MS0 gives tetragonal RuMoTaHf (P4mm, no. 99) a volume of the conventional unit cell of 66.13 Å³ and a number of atoms in the cell of 4.
r2SCAN meta-GGA predicts that monoclinic Al<sub>2</sub>Ti<sub>8</sub>C<sub>3</sub>NO<sub>2</sub> (Cm, no. 8) has a volume of the unit cell of 374.9 Å³, a number of atoms in the cell of 32 and a volume per atom of 11.72 Å³.